crystal, symmetry, system, theory, remark, result
wurtz-stannite Ag2CdSnS4, -, p-type transport, HSE06 with spin–orbit coupling, -, highest power factor over relaxation time (300 K) 6.3 ×10¹⁰ W/(m K² s); highest power factor over relaxation time (600 K) 23 ×10¹⁰ W/(m K² s); highest power factor over relaxation time (900 K) 40 ×10¹⁰ W/(m K² s)
CaZr4(PO4)6, "R-3, rhombohedral", n-type conduction, r2SCAN with spin–orbit coupling, "The electrons are so heavy that they may hop rather than move in bands, which the calculation assumes", highest power factor over relaxation time (300 K) 4.3 ×10¹⁰ W/(m K² s); highest power factor over relaxation time (600 K) 3.8 ×10¹⁰ W/(m K² s); highest power factor over relaxation time (900 K) 3.8 ×10¹⁰ W/(m K² s)
SeS2, "P1, triclinic", p-type transport, HSE06 with spin–orbit coupling, -, highest power factor over relaxation time (300 K) 11 ×10¹⁰ W/(m K² s); highest power factor over relaxation time (600 K) 25 ×10¹⁰ W/(m K² s); highest power factor over relaxation time (900 K) 39 ×10¹⁰ W/(m K² s)
CdZn3S4, "P-43m, cubic", n-type conduction, HSE06 with spin–orbit coupling, -, highest power factor over relaxation time (300 K) 1.8 ×10¹⁰ W/(m K² s); highest power factor over relaxation time (600 K) 4.9 ×10¹⁰ W/(m K² s); highest power factor over relaxation time (900 K) 8.8 ×10¹⁰ W/(m K² s)
AgIn3Sb2Te2, "P-4m2, tetragonal", n-type conduction, r2SCAN with spin–orbit coupling, "The undoped crystal's own electrons and holes change the coefficient by 10 μV/K or more up to 10¹⁸ per cm³ at 600 K and up to 10¹⁹ at 900 K, and the second set's often at heavier doping and lower temperature too. Those values hang on the gap, and on giving electrons and holes the same relaxation time. r2SCAN usually makes a gap too narrow. HSE06 gives these bands a gap of 0.27 eV", highest power factor over relaxation time (300 K) 2.9 ×10¹⁰ W/(m K² s); highest power factor over relaxation time (600 K) 11 ×10¹⁰ W/(m K² s); highest power factor over relaxation time (900 K) 24 ×10¹⁰ W/(m K² s)
K2Pb2O3, "I213, cubic", n-type conduction, r2SCAN with spin–orbit coupling, -, "highest power factor over relaxation time (with a coefficient of at least 100 microvolt per K, 300 K) 2.7 ×10¹⁰ W/(m K² s); highest power factor over relaxation time (with a coefficient of at least 100 microvolt per K, 600 K) 11 ×10¹⁰ W/(m K² s)"
trirutile-type Li2GeF6, -, p-type transport, HSE06 with spin–orbit coupling, -, highest power factor over relaxation time (300 K) 6.2 ×10¹⁰ W/(m K² s); highest power factor over relaxation time (600 K) 14 ×10¹⁰ W/(m K² s); highest power factor over relaxation time (900 K) 17 ×10¹⁰ W/(m K² s)
α-PbF2, -, p-type transport, HSE06 with spin–orbit coupling, -, highest power factor over relaxation time (300 K) 12 ×10¹⁰ W/(m K² s); highest power factor over relaxation time (600 K) 32 ×10¹⁰ W/(m K² s); highest power factor over relaxation time (900 K) 45 ×10¹⁰ W/(m K² s)